Calculated properties

When Rb2BaHg2Se4 in C2/m is calculated with r2SCAN+rVV10, the formation energy relative to the convex hull is 15 meV per atom, the E_coh per atom is 2.95 eV atom⁻¹, the calculated density is 5.79 g/cm³ and the formation energy per atom including spin-orbit coupling is -1.160 eV atom⁻¹.

We ran HSE on substitutional magnesium on the silicon site in 4H-SiC in P6_3mc and found that its total magnetization for charge state q = +1 is 3 μ_B, its total magnetization for charge state q = 0 is 2 μ_B, its total magnetization for charge state q = -1 is 1 μ_B and its total magnetization for charge state q = -2 is 0 μ_B.

When LaMg4 in I4/m is calculated with r²SCAN, the ρλ figure of merit along the worst transport axis is 27.0 ×10⁻¹⁶ Ω m².

We ran r²SCAN on Ta4ZnGe in P4/mcc and found that its NN Ge–Ge separation is 2.56 Å, its NN Zn–Zn separation is 2.56 Å and its nearest-neighbour bond length d(Ta–Zn) is 2.66 Å.